Computed values

With r2SCAN meta-GGA, we obtain for tetragonal CaSc2In3 (P4/mmm) a mean Ca Bader volume of 15.3 Å³, a mean Sc Bader volume of 13.6 Å³ and a mean In Bader volume of 34.2 Å³.

Calculations on tetragonal Ba2Pt4CuSn3 (P-4m2) with r2SCAN meta-GGA yield a mean Ba Bader volume of 25.1 Å³, a mean Pt Bader volume of 26.4 Å³, a mean Cu Bader volume of 15.7 Å³ and a mean Sn Bader volume of 20.6 Å³.